Within DFT-r2SCAN, YVFe11 (Imm2) is found to have a cell volume of 346.1 Å³, a number of atoms in the cell of 26 and a volume per atom of 13.31 Å³.
Within PBE+D3(BJ), AlP3N4 (P-6m2) is found to have a cell volume (8 atoms) of 91.29 Å³ and a volume per atom of 11.41 Å³.
Within DFT-r2SCAN, Cs₃TlF₆ (Fm-3m, #225) is found to have a cell volume (Z = 4) of 963.6 Å³.
Within DFT-r2SCAN, Sr3Ru8O16 (P-1) is found to have a cell volume of 364.5 Å³, a number of formula units Z of 1 and a volume per atom of 13.50 Å³.
Within r2SCAN+rVV10, GaHF₄ (R3c, #161) is found to have a cell volume (hexagonal axes, Z = 18) of 1104 Å³ and a volume per atom of 10.22 Å³.
Within DFT-r2SCAN, SiGe5N8 (Cc) is found to have a cell volume (56 atoms) of 673.2 Å³.
Within DFT-r2SCAN, K₂Ni₃S₂ (R-3m, #166) is found to have a cell volume (hexagonal axes, 21 atoms) of 494.3 Å³.
ordered Ca₄Hf₀.₁₂₅Ti₀.₈₇₅N₄ (P1, #1) was studied in r2SCANh, where its cell volume (72 atoms) equals 1135 Å³.